Within r²SCAN, BeCN2 (space group I-4m2) is found to have a dimensionless Fröhlich coupling strength for electrons of 1.45, an electron polaron binding energy Ep of 165 meV, an electron-polaron mass m_pol of 1.0 m_e, a Fröhlich coupling constant α for holes of 1.53, a h⁺ polaron binding energy of 175 meV and a m_pol (holes) of 1.2 m_e. Sr2CaF6 (space group Immm) was studied in r²SCAN, where its dimensionless Fröhlich coupling strength for electrons equals 3.83, its electron polaron binding energy Ep equals 206 meV, its electron-polaron mass m_pol equals 1.3 m_e and its ⟨ħω_LO⟩ equals 51 meV. Within r²SCAN, Ba3CdTa2O9 (space group P-3m1) is found to have a dimensionless Fröhlich coupling strength for electrons of 3.41, an electron polaron binding energy Ep of 220 meV and a ⟨ħω_LO⟩ of 62 meV. BaB2S3O13 (space group Pnma) was studied in r²SCAN, where its dimensionless Fröhlich coupling strength for electrons equals 2.90, its electron polaron binding energy Ep equals 180 meV, its electron-polaron mass m_pol equals 1.1 m_e, its Fröhlich coupling constant α for holes equals 14.0 and its ⟨ħω_LO⟩ equals 60 meV. SrAg2Te2 (space group P-3m1) was studied in r2SCAN+rVV10 and r2SCAN, where its dimensionless Fröhlich coupling strength for electrons equals 0.496, its electron polaron binding energy Ep equals 9.2 meV, its electron-polaron mass m_pol equals 0.15 m_e, its Fröhlich coupling constant α for holes equals 0.847, its h⁺ polaron binding energy equals 16 meV and its m_pol (holes) equals 0.49 m_e. Within r²SCAN, kesterite copper zinc germanium selenide is found to have a dimensionless Fröhlich coupling strength for electrons of 0.075, an electron polaron binding energy Ep of 2.1 meV, an electron-polaron mass m_pol of 0.063 m_e, a Fröhlich coupling constant α for holes of 0.184, a h⁺ polaron binding energy of 5.1 meV and a ⟨ħω_LO⟩ of 28 meV. Within r²SCAN, yttrium formate (Y(HCO2)3) (space group R3m) is found to have a dimensionless Fröhlich coupling strength for electrons of 3.81, an electron polaron binding energy Ep of 217 meV, an electron-polaron mass m_pol of 3.1 m_e, a Fröhlich coupling constant α for holes of 6.65 and a ⟨ħω_LO⟩ of 54 meV. NaSr4Sb3O12 (space group P2_1/c) was studied in r²SCAN, where its dimensionless Fröhlich coupling strength for electrons equals 2.32, its electron polaron binding energy Ep equals 143 meV, its electron-polaron mass m_pol equals 0.78 m_e, its Fröhlich coupling constant α for holes equals 5.54 and its ⟨ħω_LO⟩ equals 60 meV.